Simulation summary

We ran r²SCAN+rVV10 on C11H8BrN3O (P-1, No. 2) and found that its energy above the ground-state hull is 286 meV per atom, its cohesive energy per atom is 5.15 eV atom⁻¹ and its mass density is 1.87 g/cm^3. We ran r²SCAN+D3(BJ)-ATM on InGaAl3P5 (Imm2) (+1% biaxial strain in the (001) plane) and found that its lowest zone-centre optic mode frequency (negative when imaginary) is 69.11 cm⁻¹, its average electronic part of the relative permittivity is 8.143 and its mean long-wavelength refractive index is 2.854. We ran DFT (PBEsol) on CrRh2 (P63/mmc, No. 194) (biaxial ε∥ = -1%, (11-20) plane) and found that its lowest zone-centre optic mode frequency (negative when imaginary) is 67.19 cm⁻¹. When Zr2IrNi3Si4 (P-4m2, No. 115) is calculated with rVV10 (remark: doubtful: it includes the strain energy of another functional's geometry), the enthalpy of formation is -0.7 eV atom⁻¹. When AlGeSb (P-3m1, No. 164) is calculated with rev-vdW-DF2, the average DOS within approximately ±0.2 eV of the Fermi level is 0.078 states/eV per atom. When Ba4AsSe2 (Cmcm) is calculated with r²SCAN+rVV10, the main component Vzz of the EFG tensor at As is -8.64 ×10²¹ V/m², the arsenic electric field gradient (EFG) asymmetry parameter is 0.91, the unsigned quadrupole coupling constant (QCC) of As is 65.0 MHz, the highest As NQR frequency is 36.7 MHz, the main component Vzz of the EFG tensor at Se is 0.54 ×10²¹ V/m² and the selenium electric field gradient (EFG) asymmetry parameter is 0.17. When RbLa(SO4)2 (P2/c, No. 13) is calculated with r²SCAN shifted to the HSE06 gap, the direct absorption edge (α = 1 μm⁻¹) is 7.60 eV, the calculated E_onset − Eg is 0.04 eV, the direct absorption edge (α = 10 μm⁻¹) is 7.71 eV, the absorption coefficient at 589 nm from direct transitions is 0.00 per μm and the ideal solar cell efficiency η (thickness L = 0.5 μm, direct absorption) is 0.0 %. When electrons in half-Heusler ScAuSn (F-43m) is calculated with r²SCAN + spin-orbit coupling (remark: The undoped crystal's own electrons and holes change the coefficient by 10 μV/K or more up to 10¹⁹ per cm³ at 300 K, up to 10²⁰ at 600 K and up to 10²⁰ at 900 K, and the second set's often at heavier doping and lower temperature too. Those values hang on the gap, and on giving electrons and holes the same relaxation time. r2SCAN usually makes a gap too narrow. HSE06 gives these bands a gap of 0.17 eV), the thermopower S with 1e+18 carriers/cm³ at 900 K is -28 μV K⁻¹, the thermopower S with 1e+19 carriers/cm³ at 900 K is -38 μV K⁻¹, the thermopower S with 1e+20 carriers/cm³ at 900 K is -119 μV K⁻¹ and the thermopower S with 1e+21 carriers/cm³ at 900 K is -119 μV K⁻¹.